Computed values

1. PrCo2Ga6 [No. 123]: r²SCAN cell volume V 144.8 Å³, number of formula units Z 1
2. Ba6Pd2As [C2/m]: r2SCAN+rVV10 cell volume V 862.6 Å³, number of atoms in the cell 18
3. MnFeNi4Ga2 [No. 123]: HSE06 (remark: doubtful: it relaxed to a cell whose proportions differ from the given one's by over 8%) cell volume V 97.44 Å³, number of formula units Z 1, volume per atom 12.18 Å³
4. PbSnS2 [No. 166]: LDA cell volume V (hexagonal axes) 285.4 Å³, number of atoms in the cell 12